Computed values

Formula; Symmetry; Case; Functional; Remark; Result
β-Ga2O3; -; interstitial H adjacent to a substitutional S impurity at the O site; HSE06; -; "total magnetization for charge state q = +3 0 μ_B; total magnetization for charge state q = +1 0 μ_B"
(120)-oriented Cr2Ge5Ti4 surface; Ibam; -; r²SCAN; -; electron work function 4.4 eV
AlO4SmSr; I4mm; -; r²SCAN; -; "electron density-of-states effective mass 0.56 m_0; effective DOS N_c (T = 300 K) 1.1e+19 per cm³; gap to the next-higher conduction band 1.60 eV; hole effective mass 1.4 m_0; effective hole mass for density of states calculations 3.5 m_0; effective DOS N_v (T = 300 K) 1.6e+20 per cm³"
Fe3Nb2Zn; P63/mmc; -; r²SCAN; -; "maximum spin moment within an atomic sphere 2.39 μ_B; energy of the most stable non-altermagnetic spin configuration with respect to the most stable altermagnetic one -261 meV per magnetic atom"
SrYLuF8; C2/m; -; HSE06; doubtful: the cells may differ in a second way, such as a distortion that only some of them made, so their differences needn't come from the stated change; calculated bandgap 9.4 eV
(0001)-oriented Al2C3Ti5 surface; R-3m; terminated by Ti over C; r²SCAN; -; electron work function 4.7 eV
Ba5In2Sn5; C2/m; -; r²SCAN; -; resistivity × MFP, worst axis 155 ×10⁻¹⁶ Ω m²
Ge2MgPt2Sr; P-3m1; -; r²SCAN; -; "number of electrons in occupied 5d states per Pt atom 9.2; centroid of the occupied Pt 5d PDOS (E_F = 0) -3.59 eV; number of electrons in occupied 4s states per Ge atom 1.6; centroid of the occupied Ge 4s PDOS (E_F = 0) -9.00 eV; number of electrons in occupied 4p states per Ge atom 3.3; centroid of the occupied Ge 4p PDOS (E_F = 0) -3.42 eV"